[r2SCAN+rVV10 with HSE06 band edges] ZnTe, Sb_{Te} defect (remark: further charges may be stable): number of unpaired electrons in the 0 charge state = 1, number of unpaired electrons in the -1 charge state = 0.00
[r2SCAN with HSE06 band edges] IrSbP in P21/c, Sb vacancy: number of unpaired electrons in the 0 charge state = 1, number of unpaired electrons in the -2 charge state = 1